Calculated properties

Formula; Space group; Theory; Result
NpPdNiO6; P-31c; r2SCAN+U; "energy above hull 55 meV/atom; density 7.96 g/cm³; formation energy with spin-orbit coupling -1.829 eV/atom"
TiZrGe; P4/nmm; DFT (r2SCAN); "elastic constant (C11) 192 GPa; elastic constant (C12) 125 GPa; elastic constant (C13) 70.9 GPa; elastic constant (C33) 288 GPa; elastic constant (C44) 84.4 GPa; elastic constant (C66) 129 GPa"